Calculated properties

r²SCAN predicts that SrGa5 in #191 has a spread of the superconducting gap over the Fermi surface in r2SCAN of 19 %, a coherence length without defects in r2SCAN of 55 nm, a London penetration depth without defects in r2SCAN of 43 nm, a product of λ and the phonons' mean square energy in r2SCAN of 151 meV² and a logarithmic mean energy of the phonons that couple in r2SCAN of 8.1 meV.